DFT results

When tetragonal GaRu<sub>4</sub>Sc<sub>3</sub> (space group P4/mmm) is calculated with DFT (r2SCAN), the states at the Fermi level is 0.89 per eV per atom.
When monoclinic Bi<sub>5</sub>In<sub>4</sub>Mg<sub>3</sub> (space group C2/m) is calculated with r2SCAN+rVV10, the states at the Fermi level is 0.34 per eV per atom.
When trigonal Cr<sub>7</sub>Ti<sub>5</sub> (space group P-3m1) is calculated with DFT (r2SCAN), the states at the Fermi level is 0.76 per eV per atom.
We ran DFT (r2SCAN) on tetragonal Ir<sub>5</sub>WTi<sub>4</sub> (space group P4/mmm) and found that its states at the Fermi level is 0.80 per eV per atom.
When cubic NbSi (space group P2<sub>1</sub>3) is calculated with DFT (r2SCAN), the states at the Fermi level is 0.41 per eV per atom.
When Nd4Sb3 (space group I-43d) is calculated with r2SCAN+rVV10, the states at the Fermi level is 0.99 per eV per atom.
When PtIn2Bi2Se2 (space group C2/m) is calculated with r2SCAN+rVV10, the states at the Fermi level is 0.34 per eV per atom.
When orthorhombic ZnIrGe<sub>2</sub> (space group Cmcm) is calculated with DFT (r2SCAN), the states at the Fermi level is 0.31 per eV per atom.
We ran DFT (r2SCAN) on orthorhombic Ga<sub>4</sub>PdSr (space group Cmcm) and found that its states at the Fermi level is 0.33 per eV per atom.
We ran r2SCAN+rVV10 on TlAgPdBr5 (space group C2/c) and found that its states at the Fermi level is 0.066 per eV per atom.
When monoclinic Y<sub>6</sub>CAs<sub>2</sub> (space group P2<sub>1</sub>/c) is calculated with DFT (r2SCAN), the states at the Fermi level is 0.41 per eV per atom.
When La2AuO2 (space group I4/mmm) is calculated with DFT (r2SCAN), the states at the Fermi level is 0.28 per eV per atom.
We ran DFT (r2SCAN) on NbMnSn4 (space group P6222) and found that its states at the Fermi level is 0.49 per eV per atom.
When La4Co3Cu (space group Pmm2) is calculated with DFT (r2SCAN), the states at the Fermi level is 0.86 per eV per atom.
We ran DFT (r2SCAN) on tetragonal RhNi<sub>2</sub>ScB (space group P4/mmm) and found that its states at the Fermi level is 0.65 per eV per atom.
We ran DFT (r2SCAN) on tetragonal Rh<sub>3</sub>NiTi<sub>8</sub> (space group P4/mmm) and found that its states at the Fermi level is 0.47 per eV per atom.
When orthorhombic Al<sub>3</sub>ZnNb<sub>12</sub> (space group Pmmm) is calculated with DFT (r2SCAN), the states at the Fermi level is 1.27 per eV per atom.
We ran DFT (r2SCAN) on La3CuZn2 (space group P4/mmm) and found that its states at the Fermi level is 0.96 per eV per atom.
When orthorhombic BiTi<sub>3</sub> (space group Cmcm) is calculated with DFT (r2SCAN), the states at the Fermi level is 0.89 per eV per atom.
When orthorhombic Al<sub>9</sub>Pd<sub>2</sub>Ba<sub>3</sub> (space group Immm) is calculated with DFT (r2SCAN), the states at the Fermi level is 0.39 per eV per atom.
When tetragonal In<sub>4</sub>ScLa<sub>3</sub> (space group P4/mmm) is calculated with DFT (r2SCAN), the states at the Fermi level is 0.56 per eV per atom.
When orthorhombic Ga<sub>2</sub>Ag<sub>3</sub>Ca (space group Cmmm) is calculated with DFT (r2SCAN), the states at the Fermi level is 0.33 per eV per atom.
We ran DFT (r2SCAN) on La2GeSi3 (space group Imm2) and found that its states at the Fermi level is 0.47 per eV per atom.
When rhombohedral FeCu<sub>3</sub>S<sub>8</sub> (space group R-3) is calculated with DFT (r2SCAN), the states at the Fermi level is 0.36 per eV per atom.
When La3Ru2Ga3 (space group C2/m) is calculated with DFT (r2SCAN), the states at the Fermi level is 0.53 per eV per atom.
When tetragonal AgYLaCa (space group P4mm) is calculated with DFT (r2SCAN), the states at the Fermi level is 0.86 per eV per atom.
When rhombohedral Ag<sub>2</sub>Cu<sub>9</sub>Ca (space group R-3m) is calculated with DFT (r2SCAN), the states at the Fermi level is 0.31 per eV per atom.
We ran DFT (r2SCAN) on MnRhSi (space group P-62m) and found that its states at the Fermi level is 0.25 per eV per atom.
We ran DFT (r2SCAN) on monoclinic Ce<sub>5</sub>CmN<sub>6</sub> (space group C2/m) and found that its states at the Fermi level is 0.89 per eV per atom.
When triclinic Pa<sub>9</sub>CeO<sub>20</sub> (space group P-1) is calculated with DFT (r2SCAN), the states at the Fermi level is 0.16 per eV per atom.
We ran DFT (r2SCAN) on Ti4Sn2N (space group I4/mmm) and found that its states at the Fermi level is 0.74 per eV per atom.
We ran DFT (r2SCAN) on hexagonal ZnSc<sub>3</sub> (space group P6<sub>3</sub>/mmc) and found that its states at the Fermi level is 0.78 per eV per atom.